## Zn8Ga15BO32 in R-3m
r2SCANh results
net magnetic moment: 0.00 μB per formula unit

## Rb4Pa3USe8 in R-3m
r2SCAN+rVV10 results
net magnetic moment: 0.00 μB per formula unit

## Fe3Co3Pt2 in Pmmm
DFT (r2SCAN) results
remark: another spin order may be lower
net magnetic moment: 15.06 μB per formula unit

## YAg2Ge2 in I4/mmm
DFT (r2SCAN) results
net magnetic moment: 0.00 μB per formula unit

## Th6PaRu3 in P63mc
DFT (LDA) results
net magnetic moment: 0.00 μB per formula unit

## Mn3CoFe6Ni6 in I4mm
DFT (PBEsol) results
remark: another spin order may be lower
net magnetic moment: 26.60 μB per formula unit

## rutile iridium dioxide
DFT (PBEsol) results
net magnetic moment: 0.00 μB per formula unit

## Li2AgCd in Fm-3m
DFT (r2SCAN) results
net magnetic moment: 0.00 μB per formula unit